Simulation summary

When hexagonal ZnTe (space group P63mc, hexagonal) is calculated with PBE+D3, the volume of the conventional unit cell is 117.4 Å³, the number of atoms in the cell is 4 and the volume per atom is 29.34 Å³.
We ran r2SCAN on Ca2RhNbO6 (space group P21/c, monoclinic) and found that its volume of the conventional unit cell (20 atoms) is 234.0 Å³.
We ran r2SCAN on Nb5N4 (space group P31m) and found that its volume of the conventional unit cell (Z = 3) is 315.4 Å³.
We ran MACE-MPA-0 (machine-learned potential) on Ca2PbO4 (space group Pbam) and found that its volume of the conventional unit cell is 200.3 Å³ and its number of atoms in the cell is 14.
When Mo3Co2Cu3 (space group R32) is calculated with MACE-MPA-0 (machine-learned potential), the volume of the conventional unit cell (hexagonal axes) is 319.5 Å³ and the number of atoms in the cell is 24.
When RuCo4NiAl2 (space group R-3m, rhombohedral) is calculated with r2SCAN, the volume of the conventional unit cell (hexagonal axes, Z = 3) is 282.7 Å³.
When Pb2CdSn2S5 (space group R-3m, rhombohedral) is calculated with PBEsol, the volume of the conventional unit cell (hexagonal axes, 30 atoms) is 710.2 Å³.
We ran PBEsol on LaCuGa (space group Pnma, orthorhombic) and found that its volume of the conventional unit cell (Z = 4) is 239.6 Å³.
When La2YGaO6 (space group R-3) is calculated with r2SCAN, the volume of the conventional unit cell (hexagonal axes, 30 atoms) is 406.2 Å³.
We ran r2SCAN on TiNb (space group P4/nmm, tetragonal) and found that its volume of the conventional unit cell is 70.96 Å³, its number of formula units Z is 2 and its volume per atom is 17.74 Å³.
When B2NAs (space group R3m, rhombohedral) is calculated with PBEsol, the volume of the conventional unit cell (hexagonal axes) is 116.3 Å³ and the number of formula units Z is 3.
When BaThAs2 (space group P63/mmc, hexagonal) is calculated with r²SCAN+rVV10, the volume of the conventional unit cell (Z = 2) is 251.8 Å³ and the volume per atom is 31.47 Å³.
When CuCoS2 (space group P-6m2) is calculated with MACE-MPA-0 (machine-learned potential), the volume of the conventional unit cell is 190.4 Å³ and the number of atoms in the cell is 12.
We ran HSE06 on HfVSn (space group I4/mmm, tetragonal) and found that its volume of the conventional unit cell is 228.3 Å³ and its number of formula units Z is 4.
When ordered CdSe0.5Te0.5 (space group P3m1, trigonal) is calculated with optB88-vdW, the volume of the conventional unit cell is 132.6 Å³, the number of atoms in the cell is 4 and the volume per atom is 33.14 Å³.
We ran r²SCAN+D3(BJ)-ATM on Zr2N2O (space group I4/mmm, tetragonal) and found that its volume of the conventional unit cell (Z = 2) is 177.1 Å³ and its volume per atom is 17.71 Å³.